DFT results

PET-OMat-S+D3(BJ) (machine-learned potential) gives AsBrCd₂ (P3m1) a conventional cell volume of 124.2 Å³, a number of atoms in the cell of 4 and a volume per atom of 31.06 Å³. PET-MAD-S 1.6+D3(BJ) (machine-learned potential) gives InN₂Y (R-3m) a conventional cell volume (hexagonal axes) of 160.3 Å³ and a number of formula units Z of 3. DFT (PBE) predicts that C₂SiZr (P3m1) has a conventional cell volume (8 atoms) of 107.7 Å³. DFT (r2SCAN) gives LaYAl2O6 (Imm2) a conventional cell volume of 210.7 Å³ and a number of atoms in the cell of 20. rev-vdW-DF2 predicts that SSb₃Se₂ (P1) has a conventional cell volume of 337.7 Å³ and a number of atoms in the cell of 12. PET-OMat-S (machine-learned potential) predicts that Cr₄MgS₆ (R-3) has a conventional cell volume (hexagonal axes, 33 atoms) of 549.8 Å³ and a volume per atom of 16.66 Å³. DFT (PBE) gives KLaO₆TiZr (P2/m) a conventional cell volume of 132.8 Å³ and a number of formula units Z of 1. PET-OMat-S (machine-learned potential) predicts that LaAg2Al (Fm-3m) has a conventional cell volume (16 atoms) of 356.7 Å³. SevenNet-0 (machine-learned potential) predicts that MnZn₃ (Pm-3m) (remark: not the ground state) has a conventional cell volume of 55.24 Å³ and a number of atoms in the cell of 4. MACE-MPA-0 (machine-learned potential) gives Ru2Co4PtGe2Si2 (P3m1) a conventional cell volume (11 atoms) of 146.6 Å³. PET-MAD-S 1.6+D3(BJ) (machine-learned potential) predicts that F₇HMgSrZn₂ (Amm2) has a conventional cell volume of 302.1 Å³ and a number of formula units Z of 2. DFT (r2SCAN) gives Ba₃O₄Zn (P2₁/m) a conventional cell volume of 299.7 Å³ and a number of formula units Z of 2.